Computed values

compound, symmetry, functional, result
filled beta-Mn-type Mo₃Ni₂N, -, r2SCAN, Fermi-level DOS projected onto Mo 4d orbitals (per eV per Mo atom) 0.39; Fermi-level DOS projected onto Ni 3d orbitals (per eV per Ni atom) 0.45; Fermi-level DOS projected onto N 2p orbitals (per eV per N atom) 0.089
Hf₂NiIr₃Si₄, "P-4m2, tetragonal", r2SCAN, Fermi-level DOS projected onto Hf 5d orbitals (per eV per Hf atom) 0.73; Fermi-level DOS projected onto Ni 3d orbitals (per eV per Ni atom) 0.38; Fermi-level DOS projected onto Ir 5d orbitals (per eV per Ir atom) 0.39; Fermi-level DOS projected onto Si 3p orbitals (per eV per Si atom) 0.26
Sr₂MgPt₄Ga₃, "P-4m2, tetragonal", r2SCAN, Fermi-level DOS projected onto Sr 4d orbitals (per eV per Sr atom) 0.41; Fermi-level DOS projected onto Pt 5d orbitals (per eV per Pt atom) 0.27; Fermi-level DOS projected onto Ga 4s orbitals (per eV per Ga atom) 0.078; Fermi-level DOS projected onto Ga 4p orbitals (per eV per Ga atom) 0.50
Mg₄CoSn, "Immm, orthorhombic", r2SCAN, Fermi-level DOS projected onto Co 3d orbitals (per eV per Co atom) 0.11; Fermi-level DOS projected onto Sn 5s orbitals (per eV per Sn atom) 0.017; Fermi-level DOS projected onto Sn 5p orbitals (per eV per Sn atom) 0.31